## InGa5N4 [C2/m]
r²SCAN results
volume of the unit cell: 1103 Å³
number of atoms in the cell: 80
volume per atom: 13.79 Å³

## rhombohedral Ba3Zn3AsP2H3 [R3]
BLYP results
cell volume (hexagonal axes, Z = 3): 778.2 Å³
volume per atom: 21.62 Å³